Simulation summary

PBEsol run on hexagonal Mg₂Ti₃O₈ [P6₃mc] finished: volume of the unit cell = 282.3 Å³, number of atoms in the cell = 26
r²SCAN run on cubic LiNiSn [F-43m] finished: cell volume = 206.3 Å³, number of atoms in the cell = 12
r²SCAN+rVV10 run on tetragonal C₈H₂₄Ge₄MnN₂S₁₀ [I-4] finished: unit cell volume = 1255 Å³, number of formula units Z = 2
HSE06 run on trigonal CsRbCdFeH₆ [P3m1] finished: unit cell volume (10 atoms) = 165.8 Å³
rev-vdW-DF2 run on α-zirconium monosilicide finished: unit-cell volume (8 atoms) = 140.8 Å³
r²SCAN+rVV10 run on monoclinic Cs₂TlBi [P2₁/m] finished: cell volume V = 397.8 Å³, number of formula units Z = 2
HSE06 run on MgCd2Zn2O5 [Cc] finished: unit-cell volume (40 atoms) = 542.6 Å³
r²SCAN run on Rb2Ba2Te3 [I213] finished: unit-cell volume (28 atoms) = 1185 Å³